Within r2SCAN meta-GGA, half-Heusler TiCoAs in F4̄3m is found to have a volume of the unit cell (Z = 4) of 172.6 Å³ and a volume per atom of 14.38 Å³.

Tl₃PaV₂S₆ in C2/m was studied in r2SCAN meta-GGA, where its volume of the unit cell (Z = 2) equals 549.4 Å³.

La₄FeSb₂S₁₀ in Pbcm was studied in PBE+U, where its volume of the unit cell (68 atoms) equals 1559 Å³.

Within r2SCAN meta-GGA, K3TeO3F3 in R3 (remark: doubtful: two programs disagree under PBEsol) is found to have a volume of the unit cell (hexagonal axes) of 513.4 Å³ and a number of atoms in the cell of 30.

TlGaS₃ in Cmc2₁ was studied in r2SCAN+rVV10, where its volume of the unit cell (20 atoms) equals 465.2 Å³ and its volume per atom equals 23.26 Å³.

Within DFT-LDA, Cd₃Zn₂S₄Se in R3m is found to have a volume of the unit cell (hexagonal axes) of 677.3 Å³ and a number of atoms in the cell of 30.

Within HSE06 hybrid DFT, MgZnS₂ in P4̄m2 is found to have a volume of the unit cell of 85.44 Å³ and a number of atoms in the cell of 4.

Within DFT (PBE), Ta₃Ti in Fm3̄m is found to have a volume of the unit cell (16 atoms) of 287.3 Å³.